| compound | space group | theory | conventional cell volume [Å³] | number of atoms in the cell |
|---|---|---|---|---|
| Sc2 Te1 | P-3m1, No. 164 | MACE-MPA-0 (machine-learned potential) | 78.85 | 3 |